DFT results

formula  space group  functional  energy above the convex hull [meV atom⁻¹]  atomisation energy per atom [eV per atom]  D(E_F) [per eV per atom]  unrenormalised electronic heat capacity coefficient [mJ/(mol K²)]  theoretical density [g/cm3]  formation energy E_f calculated with spin–orbit coupling (SOC) [eV per atom]
WV3Nb  C2/m, no. 12  r²SCAN  87  5.68  1.20  14.15  9.63  0.007